DFT results

tetragonal lanthanum nickel germanide (LaNi2Ge2) (space group I4/mmm, no. 139) | r2SCAN meta-GGA | ρ × λ parallel to the c axis 9.721 10⁻¹⁶ Ω m²
Hf4Co3Ni (space group R-3m) | r2SCAN meta-GGA | unscreened plasma frequency 3.74 eV | RMS Fermi velocity 3.80 ×10⁵ m/s | ρ0λ product 14.4 ×10⁻¹⁶ Ω m² | minimum plasma energy ħω_p 3.70 eV | plasma frequency along the direction where it is highest 3.76 eV | ρλ product along the best axis 14.2 ×10⁻¹⁶ Ω m²
Mg2(PO4)Cl (space group Pna21), holes | HSE06 with spin–orbit coupling (remark: The holes are so heavy that they may hop rather than move in bands, which the calculation assumes) | Seebeck coefficient S at T = 600 K and doping concentration 1e+18 cm⁻³ 877 μV/K | Seebeck coefficient S at T = 600 K and doping concentration 1e+19 cm⁻³ 678 μV/K | Seebeck coefficient S at T = 600 K and doping concentration 1e+20 cm⁻³ 480 μV/K | Seebeck coefficient S at T = 600 K and doping concentration 1e+21 cm⁻³ 282 μV/K
trigonal CoNi3Cu2 intermetallic (space group P-3m1, no. 164) | r2SCAN meta-GGA | elastic constant C11 337 GPa | elastic constant C12 145 GPa | elastic constant C13 111 GPa | elastic constant C33 350 GPa | elastic constant C44 67.7 GPa | elastic constant C14 32.6 GPa
R-3m As(0001) on F-43m GaAs(110) | r²SCAN+rVV10 (remark: this method failed a lab check: work of separation) | work of separation (WoS) 0.25 J m⁻²
trigonal lanthanum magnesium nickel arsenide (LaMgNi2As2) (space group P-3m1, no. 164) | r2SCAN meta-GGA | shear modulus G 53.9 GPa | Young modulus 139 GPa | ν 0.29 | calculated density 6.88 g/cm^3 | modulus of hydrostatic compression 107 GPa | Ranganathan–Ostoja-Starzewski anisotropy index 1.1
monoclinic Ca3SiN3H (space group C2/c, no. 15) | r2SCAN meta-GGA | hole effective mass along a direction 34° from [10−1] 2.9 m_0 | hole effective mass along a direction 21° from [101] 8.2 m_0 | effective hole mass parallel to b 10 m_0
Cs2VSe3 (space group Cmcm) | HSE06 hybrid DFT | calculated energy band gap 1.40 eV
hexagonal scandium aluminum boride (Sc2AlB6) (space group P6/mmm, no. 191) | r2SCAN meta-GGA | imaginary dielectric function ε2 (interband only) at 0.5 eV 53 | imaginary dielectric function ε2 (interband only) at 0.75 eV 34 | imaginary dielectric function ε2 (interband only) at 1 eV 19 | imaginary dielectric function ε2 (interband only) at 1.25 eV 14 | imaginary dielectric function ε2 (interband only) at 1.5 eV 10 | imaginary dielectric function ε2 (interband only) at 2 eV 6.3
gallium nitride (GaN), (V_Ga–As_N) defect complex | HSE06 hybrid DFT (remark: As_N–v_Ga(0) can rearrange into a lower defect; As_N–v_Ga can rearrange into a lower defect) | association energy for p-type limit, EF = Ev (positive = bound) 2.89 eV | association energy for EF = Ev + Eg/2 (positive = bound) 3.83 eV | association energy for neutral defects (positive = bound) 4.01 eV
SrxPb1−xSnO3 (x = 0.5)/KNbO3 heterostructure, strained to KNbO3 (001) | a dielectric-dependent hybrid with spin–orbit coupling (remark: this method failed a lab check: barrier for electrons) | conduction band offset ΔEc (positive if lower in the first layer) -0.999 eV
tetragonal strontium calcium iron oxide (Sr4CaFe5O15) (space group P4/m, no. 83) | r²SCAN+U | N(EF) 0.099 per eV per atom
RbZnRhF6 (space group Imma) | r²SCAN with spin–orbit coupling | valence-band spin splitting 0.00 meV | valence-band spin-splitting strength αv 0.00 eV Å | conduction-electron spin splitting 0.00 meV | coefficient α of the linear-in-k spin splitting in the conduction band 0.00 eV Å
rhombohedral lithium neptunium sulfide (Li8NpS6) (space group R-3, no. 148) | r²SCAN shifted to the HSE06 gap | threshold energy for direct absorption of 1 per micrometer 3.09 eV | calculated absorption onset relative to the band gap 0.13 eV | threshold energy for direct absorption of 10 per micrometer 3.91 eV | direct contribution to the absorption coefficient at 589 nm 0.00 per μm | η_max of an ideal 0.5 μm thick solar cell (direct transitions only) 2.5 %
monoclinic hafnium molybdenum antimonide (HfMoSb4) (space group Cm, no. 8) | r2SCAN meta-GGA (remark: without scattering by electrons) | lattice thermal conductivity κa at 300 K from r2SCAN BTE calculations 7.53 W/(m·K) | b-axis κl at T = 300 K obtained by solving the BTE with the r²SCAN functional 6.84 W/(m·K) | κph ∥ c (300 K, BTE, r2SCAN) 7.86 W/(m·K) | mean κ_lat at 300 K with no phonon–isotope scattering (r2SCAN phonon BTE) 7.48 W/(m·K) | max. principal κL (300 K, BTE, r2SCAN) 7.88 W/(m·K)
monoclinic silver lead protactinium selenide (Ag3Pb2PaSe6) (space group C2/m, no. 12) | r²SCAN+rVV10 | average Bader volume of Ag 20.2 Å^3 | average Bader volume of Pb 24.3 Å^3 | average Bader volume of Pa 20.2 Å^3 | average Bader volume of Se 28.0 Å^3